DFT results

Formula & Symmetry & Method & Remark & Total spin moment [μB per formula unit] \\
\hline
tetragonal Mn$_2$Cu$_3$Al & P4mm, #99 & mBEEF & another spin order may be lower & 7.29 \\